* Pd6Ag5Sb (Immm): DFT-r2SCAN R at λ = 450 nm 52 %, R at λ = 550 nm 60 %, R at λ = 633 nm 63 %, R at λ = 650 nm 64 %
* TaPdAu4 (C2/m): DFT-r2SCAN R at λ = 450 nm 53 %, R at λ = 550 nm 48 %, R at λ = 633 nm 52 %, R at λ = 650 nm 53 %
* CoNi2 (I4/mmm): DFT-r2SCAN R at λ = 450 nm 66 %, R at λ = 550 nm 65 %, R at λ = 633 nm 65 %, R at λ = 650 nm 65 %
* Y4AgTe2Se (P2/m): r²SCAN+rVV10 R at λ = 450 nm 26 %, R at λ = 550 nm 32 %, R at λ = 633 nm 36 %, R at λ = 650 nm 37 %